| Formula | Space group | Theory | Result |
|---|---|---|---|
| LaAs₂ | P2₁/m | r2SCAN | unit-cell volume 150.1 Å³; number of atoms in the cell 6 |
| zinc-blende CdS | F4̄3m | vdW-DF3-opt2 | conventional cell volume (8 atoms) 201.8 Å³ |
| chalcopyrite CdSnP₂ | - | BEEF-vdW | cell volume V (Z = 4) 425.0 Å³ |
| Mg₂Ge₅ZnO₈ | P4mm | rev-vdW-DF2 | cell volume V (16 atoms) 227.3 Å³ |
| hexagonal HoMnO₃ | P6₃cm | HSE06 | cell volume V (30 atoms) 366.0 Å³ |
| Zr₂RhCu | P2₁/m | r2SCAN | unit cell volume (8 atoms) 143.0 Å³; volume per atom 17.88 Å³ |
| perovskite YScO₃ | - | r²SCAN+D3(BJ) | volume of the conventional unit cell (20 atoms) 242.7 Å³ |
| hcp Ni | P63/mmc | PBEsol | cell volume 20.78 Å³; number of atoms in the cell 2 |
| GdAuOSe | P4/nmm | PBEsol+U | unit cell volume (8 atoms) 143.9 Å³ |
| Ta₇V₂O₉ | P2/m | PBE | unit cell volume 219.1 Å³; number of atoms in the cell 18; volume per atom 12.17 Å³ |
| YTlTeS | C2/m | PET-OMAD-S (machine-learned potential) | volume of the conventional unit cell (Z = 4) 455.4 Å³ |
| HgCd₃ZnTe₅ | R3m | SOGGA | unit cell volume (hexagonal axes) 978.3 Å³; number of formula units Z 3; volume per atom 32.61 Å³ |
| AuGa | Pnma | rMS-RPBEl | cell volume V (8 atoms) 140.5 Å³; volume per atom 17.56 Å³ |
| AuCu3-type YPt₃ | - | revPBE | unit cell volume (4 atoms) 71.16 Å³ |
| vacancy-ordered double perovskite Rb2SeBr6 | Fm-3m | PET-OMAD-S (machine-learned potential) | cell volume 1148 Å³; number of formula units Z 4 |
| ScZrGa₂Ge₂ | Amm2 | r2SCAN | volume of the conventional unit cell (Z = 2) 214.6 Å³ |
| SnZnSSe | P6₃mc | HSE06 | unit cell volume 227.2 Å³; number of formula units Z 2; volume per atom 28.39 Å³ |
| MgSnN₂ | P6̄m2 | WC | unit-cell volume 53.53 Å³; number of formula units Z 1 |
| Ti₂Pd₃ | Cmcm | r2SCAN | unit cell volume 308.2 Å³; number of formula units Z 4 |
| K₂PdH₃ | Immm | r2SCAN | unit cell volume 203.2 Å³; number of formula units Z 2; volume per atom 16.93 Å³ |
| CdMgSSe | Pmm2 | PBEsol | conventional cell volume 101.1 Å³; number of formula units Z 1 |
| CdHg₃Te₄ | I4̄2m | Stillinger-Weber (force field) | unit-cell volume (16 atoms) 540.3 Å³ |
| ZrCl₂ | P6̄m2 | HSE06+D3 | conventional cell volume (3 atoms) 65.43 Å³ |
| cubic GaAs | - | RPBE | unit-cell volume (8 atoms) 201.2 Å³ |